First-principles data

We ran DFT-PBEsol on tetragonal Ru₂LaAlGe₂ [P4mm] and found that its volume of the conventional unit cell is 114.5 Å³ and its number of formula units Z is 1.
When triclinic Mo₅Si₂ [P1̄] is calculated with DFT (r2SCAN), the volume of the conventional unit cell is 813.1 Å³, the number of atoms in the cell is 56 and the volume per atom is 14.52 Å³.
When CdHg2ZnTe4 [P-4m2] is calculated with PBEsol+D3, the volume of the conventional unit cell (8 atoms) is 252.3 Å³.
When CsBrF2 [C2/m] is calculated with r2SCAN+rVV10, the volume of the conventional unit cell is 545.8 Å³ and the number of formula units Z is 6.
We ran DFT-PBEsol on orthorhombic MoUC₂ [Pnma] and found that its volume of the conventional unit cell (16 atoms) is 194.9 Å³ and its volume per atom is 12.18 Å³.
We ran WC on orthorhombic AlAu₂MgCa [F222] and found that its volume of the conventional unit cell (20 atoms) is 421.3 Å³ and its volume per atom is 21.06 Å³.
When monoclinic Bi₂Cu₄CoPt₅ [Cm] is calculated with DFT (r2SCAN), the volume of the conventional unit cell is 376.1 Å³ and the number of formula units Z is 2.
When CdS [Cmc21] is calculated with DFT-PBEsol, the volume of the conventional unit cell (16 atoms) is 397.0 Å³.
We ran r2SCAN+rVV10 on orthorhombic AlNi₂Y₂ [Immm] and found that its volume of the conventional unit cell is 185.0 Å³ and its number of formula units Z is 2.
When trigonal AlIn₃P₄ [P3m1] is calculated with DFT (r2SCAN), the volume of the conventional unit cell (8 atoms) is 195.1 Å³ and the volume per atom is 24.39 Å³.
When cubic Al₂FeO₄ [Fd3̄m] is calculated with DFT-PBE, the volume of the conventional unit cell is 553.0 Å³ and the number of atoms in the cell is 56.
When Ni3P4S2 [P21/c] is calculated with DFT (r2SCAN), the volume of the conventional unit cell is 283.5 Å³ and the number of atoms in the cell is 18.
When Li3V2(PO4)3 [R-3] is calculated with r2SCAN+U, the volume of the conventional unit cell (hexagonal axes) is 1356 Å³ and the number of formula units Z is 6.
We ran DFT-PBE on CoNiSn4 [P4/nmm] and found that its volume of the conventional unit cell is 244.2 Å³, its number of formula units Z is 2 and its volume per atom is 20.35 Å³.
When tetragonal Sn₄Pd₃ScSr₂ [P4̄m2] is calculated with DFT (r2SCAN), the volume of the conventional unit cell is 243.5 Å³ and the number of formula units Z is 1.
When tetragonal Sn₂Cd₂Se₃Te [P4mm] is calculated with PET-OMAD-S (machine-learned potential), the volume of the conventional unit cell is 203.9 Å³ and the number of formula units Z is 1.